Simulation summary

barium copper cobalt fluoride BaCuCoF6 in C2, No. 5
functional: GGA-PBEsol
θD^el: 259.4 K